Simulation summary

At the HSE06 level, hexagonal K1 Lu1 O2 [P6$_{3}$/mmc, hexagonal] shows a computed band gap of 5.33 eV.
At the HSE06 level, triclinic F4 Mn1 O2 [P$\bar{1}$, triclinic] shows a computed band gap of 0.00 eV.